Simulation summary

barium osmium oxide Ba$_2$OsO$_5$ [Pnma] by DFT-r2SCAN => mean Bader charge on barium atoms 1.61 e, mean Bader charge on osmium atoms 2.50 e, mean Bader charge on oxygen atoms -1.14 e
Ba-Ir-In compound Ba$_8$IrIn$_2$ [C2/m] by DFT-r2SCAN => mean Bader charge on barium atoms 0.85 e, mean Bader charge on iridium atoms -2.46 e, mean Bader charge on indium atoms -2.17 e